Calculated properties

Formula  Space group  Method  Unit cell volume [Å³]  Number of atoms in the cell  Volume per atom [Å³]
Bi4As2S3  P-3m1  r2SCAN+rVV10  243.8  9  27.09